DFT results

formula & symmetry & case & theory & remark & result \\
\hline
amorphous germanium-arsenic-tellurium-selenium (15 at.% Ge, 20 at.% As, 20 at.% Te and 45 at.% Se) & - & - & r2SCAN+rVV10 & a learned potential made the glass & vibrational entropy at 300 K 5.12 k_B per atom; zero-point energy 25.5 meV/atom \\
FePdV2 & No. 123 & - & r2SCAN & - & energy above hull 135 meV/atom; cohesive energy 4.58 eV/atom; states at Fermi level 0.76 per eV per atom; unenhanced Sommerfeld coefficient 7.12 mJ/(mol K²); density 8.51 g/cm³ \\
TiAl2 & Cmmm & -3% biaxial strain in the (100) plane & PBEsol+DMFT & - & electronic heat capacity coefficient γ 3.681 mJ/(mol K²) \\
Ge2MnSe4 & No. 166 & - & r2SCAN+rVV10 & - & isochoric heat capacity (50 K) 63.7 J/(mol K); isochoric heat capacity (100 K) 124.6 J/(mol K); isochoric heat capacity (200 K) 158.9 J/(mol K); isochoric heat capacity (298 K) 167.3 J/(mol K); isochoric heat capacity (600 K) 172.9 J/(mol K); isochoric heat capacity (1000 K) 173.6 J/(mol K) \\